Within r2SCAN, the 119Sn nuclear gamma resonance (NGR) spectrum of Ba1 Ni1 Sn1 in P21/c is found to have an isomer shift at Sn nuclei (CaSnO3 or SnO2 standard) of 1.90 mm/s, a Sn quadrupole splitting of -1.52 mm/s, an electric field gradient V_zz at Sn of 16.1 ×10²¹ V/m² and an asymmetry parameter η of the Sn EFG tensor of 0.95.
Within r2SCAN, the 119Sn Mössbauer spectrum of CaLaFeSnO6 in Pc is found to have an isomer shift at Sn nuclei (CaSnO3 or SnO2 standard) of 0.18 mm/s, a Sn quadrupole splitting of -0.12 mm/s, an electric field gradient V_zz at Sn of 1.30 ×10²¹ V/m² and an asymmetry parameter η of the Sn EFG tensor of 0.91.
The 119Sn nuclear gamma resonance (NGR) spectrum of Ag2 Al2 S6 Sn1 in C2/m was studied in r2SCAN, where its isomer shift at Sn nuclei (CaSnO3 or SnO2 standard) equals 1.09 mm/s, its Sn quadrupole splitting equals 0.43 mm/s, its electric field gradient V_zz at Sn equals -5.11 ×10²¹ V/m² and its asymmetry parameter η of the Sn EFG tensor equals 0.26.
Within r2SCAN, the 119Sn nuclear gamma resonance (NGR) spectrum of Cu1 Ni4 Sn2 Y1 in R-3m is found to have an isomer shift at Sn nuclei (CaSnO3 or SnO2 standard) of 1.47 mm/s, a Sn quadrupole splitting of -0.81 mm/s, an electric field gradient V_zz at Sn of 9.82 ×10²¹ V/m² and an asymmetry parameter η of the Sn EFG tensor of 0.00.
The 119Sn nuclear gamma resonance (NGR) spectrum of Rb1 S2 Se1 Sn1 in P-1 was studied in r2SCAN+rVV10, where its isomer shift at Sn nuclei (CaSnO3 or SnO2 standard) equals 1.27 mm/s, its Sn quadrupole splitting equals 0.53 mm/s, its electric field gradient V_zz at Sn equals -6.04 ×10²¹ V/m² and its asymmetry parameter η of the Sn EFG tensor equals 0.61.
The 119Sn nuclear gamma resonance (NGR) spectrum of As2 Se3 Sn1 Y6 in C2/m was studied in r2SCAN+rVV10, where its isomer shift at Sn nuclei (CaSnO3 or SnO2 standard) equals 1.90 mm/s and its Sn quadrupole splitting equals 0.11 mm/s.
The 119Sn Mössbauer spectrum of CsKSn2O3 in R-3m was studied in r2SCAN+rVV10, where its isomer shift at Sn nuclei (CaSnO3 or SnO2 standard) equals 2.11 mm/s, its Sn quadrupole splitting equals 1.81 mm/s, its electric field gradient V_zz at Sn equals -21.8 ×10²¹ V/m² and its asymmetry parameter η of the Sn EFG tensor equals 0.00.
The 119Sn nuclear gamma resonance (NGR) spectrum of O6 Pt1 Sn1 Sr2 in P21/c was studied in r2SCAN, where its isomer shift at Sn nuclei (CaSnO3 or SnO2 standard) equals 0.14 mm/s, its Sn quadrupole splitting equals 0.06 mm/s, its electric field gradient V_zz at Sn equals -0.64 ×10²¹ V/m² and its asymmetry parameter η of the Sn EFG tensor equals 0.92.